Calculated properties

## MnRuRhGa (F-43m)
r²SCAN + SOC results
orbital moments (spins along [1 −1 1], Rh): -0.004 μB

## body-centered tetragonal indium(001) on top of half-Heusler YNiSb(110)
r²SCAN+rVV10 results
shortest distance across: 2.65 Å
interface dipole: 0.528 eV

## Pt-In compound PtIn (C2/m, no. 12), (11-2) surface
r²SCAN results
work function: 4.34 eV

## BaNiCuP2 (I-4m2)
r²SCAN results
resistivity times mean free path along worst axis: 29.1 ×10⁻¹⁶ Ω m²

## Mn-Cr-Ga compound Mn2CrGa (P4/mmm, no. 123)
r²SCAN results
states at the Fermi level: 0.52 per eV per atom

## sodium triniobate (Ibam, no. 72)
r²SCAN shifted to the HSE06 gap results
onset of direct absorption at 1 per μm: 3.94 eV
calculated onset above band gap: 0.15 eV
onset of direct absorption at 10 per μm: 4.61 eV
direct absorption at 589 nm: 0.00 per μm
efficiency of an ideal solar cell 0.5 μm thick by direct absorption: 0.1 %

## Pb3SnSeTe3 (P4/mmm), +1% biaxial strain in the (001) plane
GFN1-xTB (tight binding) results
lowest optical phonon at the zone centre (negative if imaginary): -88.27 cm⁻¹

## lanthanum iridium phosphide (LaIr2P) (P6222, no. 180)
r²SCAN results
plasma frequency: 2.25 eV
rms Fermi velocity: 3.86 ×10⁵ m/s
resistivity times mean free path: 38.8 ×10⁻¹⁶ Ω m²
lowest plasma frequency: 1.76 eV
highest plasma frequency: 2.45 eV
resistivity times mean free path along best axis: 33.5 ×10⁻¹⁶ Ω m²

## C6H11NO3S (C2, no. 5)
HSE06 results
calculated band gap: 5.62 eV

## ordered Ba1.5Sr1.5Ge2 (Amm2, no. 38)
r²SCAN results
states at the Fermi level per eV per atom of its element (Ba 5d): 0.65
states at the Fermi level per eV per atom of its element (Sr 4d): 0.56
states at the Fermi level per eV per atom of its element (Ge 4s): 0.008
states at the Fermi level per eV per atom of its element (Ge 4p): 1.05

## La-Y-Sc compound LaY4Sc (C2/m, no. 12)
r²SCAN results
mean Bader charge (La): -0.34 e
mean Bader charge (Y): 0.22 e
mean Bader charge (Sc): -0.37 e

## CsRb2KV2O7 (C2/m, no. 12)
HSE06 results
calculated least direct gap: 5.13 eV
calculated band gap with spin-orbit coupling: 5.06 eV

## beryllium cadmium sulfide (Be3CdS4) (P-43m, no. 215)
GGA-PBEsol results
formation energy: -0.88 eV/atom

## Hf-Ru-Al compound Hf2RuAl3 (R-3m, no. 166)
r²SCAN results
states at the Fermi level per eV per atom of its element (Hf 5d): 1.25
states at the Fermi level per eV per atom of its element (Ru 4d): 0.81
states at the Fermi level per eV per atom of its element (Al 3p): 0.23

## Ag2BiAlS4 (Pmn21)
r²SCAN shifted to the HSE06 gap + SOC results
calculated onset above band gap: 0.27 eV
onset of direct absorption at 10 per μm: 2.20 eV
efficiency of an ideal solar cell 0.5 μm thick by direct absorption: 19.0 %

## tungsten ditelluride (R3m, no. 160), (0001) biaxial strain, ε = +1.5%
LDA results
calculated band gap: 0.76 eV
measured: WTe2 (1T', 6-layer polytype): band gap = 0.06 eV (quantum spin Hall monolayer on bilayer graphene/6H-SiC, ARPES)

## orthorhombic Ti6Ge5(010)/orthorhombic dicalcium stannide (001) interface
r²SCAN+rVV10 with HSE06 band edges results
remark: this method failed a lab check: a barrier's change between two metals on one substrate
electron barrier: 0.39 eV
hole barrier: -0.01 eV

## Pd-Zn compound Pd7Zn (Fm-3m, no. 225)
r²SCAN results
density: 11.43 g/cm³
mean distance to the nearest neighbour: 2.750 Å
lattice constant a: 7.779 Å
mean distance from the Pd site to its 12 nearest neighbours: 2.750 Å

## rubidium silver tin bromide (RbAgSn2Br6) (R3, no. 146)
r²SCAN+rVV10 results
nearest neighbours (Sn–Br): 2.76 Å
nearest neighbours (Ag–Br): 2.88 Å
nearest neighbours (Rb–Br): 3.36 Å

## strontium calcium manganese sulfide (SrCaMnS3) (Pnma, no. 62)
r²SCAN results
electron density of states mass: 0.74 m_e
effective density of conduction states at 300 K: 1.6e+19 per cm³
distance to the next conduction band of its spin: 0.05 eV
hole mass: 5.3 m_e
hole density of states mass: 4.0 m_e
effective density of valence states at 300 K: 2e+20 per cm³

## Lu-Ni-Ga-Al compound LuNi4Ga2Al (R-3m, no. 166), (10-10) biaxial strain, ε = -1%
HSE06 results
calculated band gap: 0.00 eV

## C7H12N2O2 (P-1)
r²SCAN+rVV10 results
electron density of states mass: 5.2 m_e
effective density of conduction states at 300 K: 3e+20 per cm³
distance to the next conduction band: 0.03 eV
hole mass: 2.5 m_e
hole density of states mass: 6.0 m_e
effective density of valence states at 300 K: 3.7e+20 per cm³

## Li-Sr-Ag compound Li5Sr3Ag2 (P4/mbm, no. 127)
r²SCAN results
calculated band gap: 0.00 eV

## ordered GaTe0.125Se0.875 (P3m1, no. 156), uniaxial strain ∥ [11-20]: -1.5%
r²SCAN+D3(BJ) results
calculated smallest direct gap: 0.985 eV